{"compound": "CuBSe2", "space_group": "Pna21", "system": "Se on B's site, in the growth that favours it most", "method": "r²SCAN with HSE06 band edges", "E_form (EF at midgap) [eV]": 2.06}
{"compound": "Pd6PH2", "space_group": "P2221", "method": "r²SCAN", "λ⟨ω²⟩ (r2SCAN, with any SOC correction) [meV²]": 659, "r2SCAN logarithmically averaged phonon energy ħω_log, with the spin-orbit coupling correction if any [meV]": 21.1}
{"compound": "Tl2B2S5", "space_group": "Cmcm", "method": "r²SCAN+rVV10", "Vzz(Tl) [×10²¹ V/m²]": 3.63, "thallium electric field gradient (EFG) asymmetry parameter": 0.07, "Vzz(B) [×10²¹ V/m²]": 2.16, "boron electric field gradient (EFG) asymmetry parameter": 0.44, "size of the B NMR quadrupolar coupling CQ [MHz]": 2.12, "highest NQR transition frequency for B [MHz]": 1.10}
{"compound": "Mg4PdZn", "space_group": "I422", "method": "r²SCAN", "hyperbolic window width [eV]": 0.00, "average interband ε₂ between 800 and 2500 nm": 49}
{"compound": "CsLuGeS3", "space_group": "P2_1/m", "method": "HSE06", "calculated minimum vertical gap between the valence and conduction bands [eV]": 1.86, "calculated band gap with SOC [eV]": 1.75}
{"compound": "YSn5", "space_group": "Pmmn", "method": "r²SCAN", "calculated bandgap [eV]": 0.00}
{"compound": "La5Pt2Sb", "space_group": "I4/mcm", "method": "r²SCAN", "antimony 5s occupation number per atom": 1.5, "barycentre of the filled part of the Sb 5s band referenced to the Fermi energy [eV]": -9.46, "antimony 5p occupation number per atom": 3.7, "barycentre of the filled part of the Sb 5p band referenced to the Fermi energy [eV]": -2.70}
{"compound": "Pb2SeS", "space_group": "R-3m", "system": "2 + 2 superlattice", "method": "HSE06", "cell volume per atom [Å³ per atom]": 27.9}
{"compound": "C8H12MgN2O8", "space_group": "P2_1/c", "system": "(010) slab, outermost layer O (out of CO), subsurface O, half a plane of H, C (out of CO), 2 C, 2 H, CH3ON, MgO2, CH3ON, 2 H, 2 C, CO, O, 2 H, O, CO and 2 C, from the bulk band edges", "method": "HSE06", "surface EA [eV]": 3.26}
{"compound": "NaAgNpBr6", "space_group": "P-31c", "method": "HSE06", "calculated bandgap [eV]": 2.51}
{"compound": "La3CS2", "space_group": "Fddd", "method": "r²SCAN", "La-5d N(EF) per eV per La atom": 0.44, "La-4f N(EF) per eV per La atom": 0.062, "C-2p N(EF) per eV per C atom": 0.094, "S-3p N(EF) per eV per S atom": 0.041}
{"compound": "Hf (hafnium)", "space_group": "P6_3/mmc", "method": "r²SCAN", "Hf-5d N(EF) per eV per Hf atom": 0.98}